## Ni3TeO6 (R3)
r²SCAN results
cell volume (hexagonal axes, Z = 3): 310.2 Å³

## hawleyite (CdS)
RPBE+D3 results
cell volume (8 atoms): 203.2 Å³
volume per atom: 25.40 Å³

## C9H6FNO3Te (P-1)
rVV10 results
cell volume: 456.1 Å³
number of formula units Z: 2

## Ba2Pd6SbTe (C2/m)
r²SCAN results
cell volume: 481.0 Å³
number of atoms in the cell: 20